DFT results

When Zn2Mn3O8 (P63mc) is calculated with DFT (r2SCAN), the ρ_calc is 5.34 g/cm³ and the cohesive energy is 4.63 eV atom⁻¹. Measurements on Zn2Mn3O8 (ordered spinel) find a density of 5.06 g/cm³ (X-ray density).
When CeHBr2 (R3m) is calculated with r2SCAN+rVV10, the energy above hull (E_hull) is 0.0 meV per atom, the cohesive energy is 4.15 eV atom⁻¹ and the ρ_calc is 5.07 g/cm³.
When PbBi4Ta2O11Te (Pmc21) is calculated with Meep, on r2SCAN with the gap of HSE06, the ER of the wire-grid polarizer (WGP) at 248 nm is 45.0 dB and the WGP transmittance at 248 nm is 41 %.
When Sc4Zr2S9 (P-3c1) is calculated with DFT (r2SCAN), the Sc 3d PDOS at EF (states/eV/Sc atom) is 0.43, the Zr 4d PDOS at EF (states/eV/Zr atom) is 0.81 and the S 3p PDOS at EF (states/eV/S atom) is 0.039.